First-principles data

compound & space group & theory & remark & κL,max/κL,min at room temperature (HSE06, BTE) & lattice thermal conductivity along the least conductive direction at room temperature (BTE, HSE06) [W m⁻¹ K⁻¹] & κl,avg (HSE06, T = 300 K) [W m⁻¹ K⁻¹] \\
\hline
InCrF6 & R-3 & Boltzmann equation in the hybrid HSE06 & without scattering by spins & 1.44 & 3.76 & 4.31 \\